DFT results

ilmenite-type MgGeO3 (R-3), (0001) surface by band alignment (HSE06, as a correction to r2SCAN+rVV10) -> limiting barrier from InP by HSE06 1.07 eV, barrier for holes from InP by HSE06 at the most stable face 1.07 eV, barrier for electrons from InP by HSE06 at the most stable face 3.47 eV
Ba3MgTaNbO9 (P3m1) by r²SCAN -> energy of the cheapest swap of two unlike atoms 0.01 eV